Simulation summary

Crystal & Symmetry & Functional & Distance to the next valence band of its spin [eV] \\
\hline
orthorhombic MnAl$_2$O$_4$ & Imma, orthorhombic & r²SCAN+U & 0.00 \\
GeV2O4F2 & Pnma & r²SCAN+U & 0.00 \\